DFT results

Ta5Ge3 (space group No. 140)
functional: r2SCAN meta-GGA
Ta-projected ⟨ω_ph⟩: 133 1/cm
Ge-projected ⟨ω_ph⟩: 205 1/cm

HgMgSe2 (space group No. 11)
functional: r2SCAN+rVV10
Mg-projected ⟨ω_ph⟩: 200 1/cm
Hg-projected ⟨ω_ph⟩: 68 1/cm
Se-projected ⟨ω_ph⟩: 138 1/cm

olivine MnLiPO4
functional: r2SCAN+U
Li-projected ⟨ω_ph⟩: 310 1/cm
Mn-projected ⟨ω_ph⟩: 191 1/cm
P-projected ⟨ω_ph⟩: 639 1/cm
O-projected ⟨ω_ph⟩: 499 1/cm

AuSrBaN (space group No. 63)
functional: r2SCAN+rVV10
mean phonon frequency: 142 1/cm
Debye temperature from the first moment of the phonon density of states: 272 K
largest frequency gap in the phonon band structure: 53 1/cm
zero-point energy: 26.3 meV/atom
specific heat c_v at 298 K: 0.216 J/g·K

Bi2Sr2Ba (space group No. 164)
functional: r2SCAN+rVV10
Ba-projected ⟨ω_ph⟩: 68 1/cm
Sr-projected ⟨ω_ph⟩: 101 1/cm
Bi-projected ⟨ω_ph⟩: 64 1/cm

Al3Dy (space group No. 166)
functional: r2SCAN meta-GGA
Dy-projected ⟨ω_ph⟩: 120 1/cm
Al-projected ⟨ω_ph⟩: 241 1/cm

GaLa3O6 (space group No. 36)
functional: r2SCAN meta-GGA
La-projected ⟨ω_ph⟩: 139 1/cm
Ga-projected ⟨ω_ph⟩: 244 1/cm
O-projected ⟨ω_ph⟩: 371 1/cm

Ba6Mg11F34 (space group P-1)
functional: r2SCAN meta-GGA
Ba-projected ⟨ω_ph⟩: 98 1/cm
Mg-projected ⟨ω_ph⟩: 359 1/cm
F-projected ⟨ω_ph⟩: 282 1/cm